Computed values

Task: estimate the HSE result for Ni4Al3Ge (space group Im-3m).
Answer: volume of the conventional unit cell (Z = 2) 188.7 Å³

Task: estimate the GGA-PBE result for Fe6BP (space group C2).
Answer: unit cell volume (Z = 4) 334.7 Å³

Q: What does r²SCAN give for MgScSbO5 (space group Cmc21)?
A: The cell volume V (Z = 4) is 407.4 Å³.

Q: What does GGA-PBE give for LiPd2Tl (space group Fm-3m)?
A: The unit-cell volume (Z = 4) is 267.8 Å³.

Q: What does HSEsol give for Sc6CuAuAl4 (space group I4/mmm)?
A: The conventional cell volume is 445.5 Å³, the number of atoms in the cell is 24 and the volume per atom is 18.56 Å³.

Q: What does r²SCAN give for PtAu (space group R-3m)?
A: The volume of the unit cell (hexagonal axes) is 98.09 Å³ and the number of formula units Z is 3.

Task: estimate the HSE12s result for Ti5MoAl2C4 (space group P3m1).
Answer: conventional cell volume (12 atoms) 147.2 Å³

Q: What does MACE-MPA-0 (machine-learned potential) give for TaMoO4 (space group P21/c)?
A: The volume of the unit cell is 136.8 Å³, the number of atoms in the cell is 12 and the volume per atom is 11.40 Å³.

Q: What does GGA-PBEsol give for SnHgS2 (space group R-3m)?
A: The unit cell volume (hexagonal axes) is 261.3 Å³, the number of formula units Z is 3 and the volume per atom is 21.78 Å³.

Task: estimate the PET-OMat-S (machine-learned potential) result for Ca3RhCu (space group P21/m).
Answer: unit cell volume 250.5 Å³ and number of formula units Z 2

Task: estimate the r²SCAN result for Eu6SbO12 (space group R-3).
Answer: conventional cell volume (hexagonal axes, Z = 3) 812.2 Å³ and volume per atom 14.25 Å³

Q: What does r²SCAN give for Sr3AlO (space group Pm-3m)?
A: The volume of the conventional unit cell (Z = 1) is 138.5 Å³ and the volume per atom is 27.69 Å³.

Q: What does HISS give for Y2CrNiGe4 (space group Amm2) (remark: not the ground state; doubtful: it relaxed to a cell whose proportions differ from the given one's by over 8%)?
A: The unit cell volume (Z = 2) is 297.7 Å³ and the volume per atom is 18.60 Å³.

Q: What does r²SCAN give for KTl2 (space group Fd-3m)?
A: The unit cell volume is 807.8 Å³ and the number of atoms in the cell is 24.

Q: What does MACE-MPA-0+D3(BJ) (machine-learned potential) give for wurtzite GaN (space group P63mc)?
A: The unit cell volume (4 atoms) is 45.64 Å³ and the volume per atom is 11.41 Å³.

Task: estimate the GGA-PBEsol result for ZrSi2O6 (space group C222).
Answer: unit cell volume (18 atoms) 309.3 Å³

Task: estimate the HSE12s result for CsAlTe2 (space group C2/c).
Answer: conventional cell volume (Z = 4) 682.2 Å³ and volume per atom 42.64 Å³

Q: What does BLYP give for NaCl-type DyAs?
A: The volume of the conventional unit cell (8 atoms) is 206.5 Å³ and the volume per atom is 25.81 Å³.

Q: What does PW91 give for R-Nb2O5?
A: The cell volume (14 atoms) is 205.6 Å³ and the volume per atom is 14.69 Å³.

Q: What does GGA-PBE give for Na3Sr2Ir3O12 (space group P-62m)?
A: The unit-cell volume (20 atoms) is 265.8 Å³ and the volume per atom is 13.29 Å³.

Q: What does PET-MAD-S 1.6 (machine-learned potential) give for BaScF5 (space group P4/mmm)?
A: The cell volume V (7 atoms) is 90.28 Å³.

Q: What does GGA-PBEsol give for GeSc2Se2Te2 (space group Imm2)?
A: The cell volume is 354.1 Å³ and the number of formula units Z is 2.

Task: estimate the MACE-MPA-0 (machine-learned potential) result for TaNb5N6 (space group P-6m2).
Answer: volume of the conventional unit cell (Z = 1) 130.3 Å³ and volume per atom 10.86 Å³

Task: estimate the r²SCAN result for Zn2Sc2O5 (space group Pnnm).
Answer: unit cell volume 205.2 Å³ and number of formula units Z 2

Task: estimate the HISS result for FeBi2 (space group I4/mcm) (remark: doubtful).
Answer: unit-cell volume 294.9 Å³ and number of formula units Z 4

Task: estimate the r²SCAN+rVV10 result for Cs2NaAs (space group P63/mmc).
Answer: unit-cell volume 312.0 Å³, number of formula units Z 2 and volume per atom 39.00 Å³

Task: estimate the PET-OMAD-S (machine-learned potential) result for B1 RbCl.
Answer: volume of the unit cell 280.1 Å³ and number of formula units Z 4

Task: estimate the GGA-PBEsol result for NbSi2CGe2 (space group Imm2).
Answer: conventional cell volume 210.1 Å³ and number of formula units Z 2

Task: estimate the r²SCAN result for scheelite-type BaMoO4.
Answer: unit-cell volume 402.5 Å³, number of formula units Z 4 and volume per atom 16.77 Å³

Task: estimate the GGA-PBEsol result for Li3Al2GaO6 (space group C2/m).
Answer: unit-cell volume 199.8 Å³ and number of formula units Z 2

Task: estimate the HSE result for InAl2GaAs2Sb2 (space group Pm).
Answer: volume of the conventional unit cell 218.4 Å³ and number of atoms in the cell 8

Task: estimate the r²SCAN result for C15 TiFe2 (space group Fd-3m).
Answer: conventional cell volume 318.2 Å³ and number of atoms in the cell 24